DFT results

crystal, space group, theory, result
tetragonal CoSn4, P4/nbm, DFT (r2SCAN), volume of the unit cell (10 atoms) 229.8 Å³; volume per atom 22.98 Å³
orthorhombic CaPbZr2S6, Pmm2, PET-MAD-S 1.6 (machine-learned potential), volume of the unit cell (10 atoms) 259.9 Å³; volume per atom 25.99 Å³
trigonal MgHgZnS3, P3m1, DFT-LDA, volume of the unit cell 263.4 Å³; number of formula units Z 2; volume per atom 21.95 Å³
monoclinic FePS, P2_1/c, r2SCAN+rVV10, volume of the unit cell (Z = 4) 154.9 Å³; volume per atom 12.91 Å³